DFT results

CdZnOS (Pca21) | DFT-r2SCAN | net magnetic moment: 0.00 μB/formula unit
tetragonal Ba2 Rh1 Ru1 Si2 (P-4m2, tetragonal) | r2SCAN+rVV10 | magnetic moment per formula unit: 0.71 μB
trigonal Hf3 In1 Mn8 (P3m1, trigonal) | DFT-r2SCAN | total spin moment per formula unit: 0.00 μB
monoclinic Gd2 La6 O11 (Pm, monoclinic) | DFT-r2SCAN | total magnetic moment per formula unit: 0.00 Bohr magnetons
trigonal In1 Li3 O3 (P-31m, trigonal) | DFT-r2SCAN | total magnetic moment: 0.00 μB per formula unit
monoclinic tantalum oxydichloride (TaOCl2) (C2/m, monoclinic) | DFT-r2SCAN | net magnetic moment: 0.00 μB/formula unit
orthorhombic F7 Fe1 Li2 Ni1 (Imma, orthorhombic) | PBE+U (remark: another spin order may be lower) | total magnetic moment per formula unit: 3.00 μB
monoclinic Ca2 Mn3 O8 (C2/m, monoclinic) | DFT-PBEsol | magnetic moment: 9.00 μB/formula unit
tetragonal Co1 Na5 O2 Se1 (P4/mmm, tetragonal) | r2SCAN+rVV10 | total spin moment per formula unit: 0.00 μB
monoclinic Hf1 S8 V2 Zr1 (C2/m, monoclinic) | DFT (LDA) (remark: another spin order may be lower) | magnetic moment: 1.95 μB per formula unit
orthorhombic Fe3 Mn1 P2 (Pmc2_1, orthorhombic) | DFT-r2SCAN | total spin moment: 7.10 μB/formula unit
monoclinic Au1 Te6 V2 (C2/m, monoclinic) | r2SCAN+rVV10 | total magnetic moment per formula unit: 0.00 μB
cubic Au1 C1 Lu3 (Pm-3m, cubic) | DFT-r2SCAN | net magnetic moment: 1.14 μB per formula unit
ReOsPt2Ag2 (P2/m) | DFT-r2SCAN | magnetic moment per formula unit: 0.00 μB
PdHf8Ge4Te8 (P3m1) | DFT-r2SCAN | total magnetic moment: 0.00 μB per formula unit
Ba3Bi2FeO9 (P-3m1) | r2SCAN+U | total spin moment: 0.00 μB per formula unit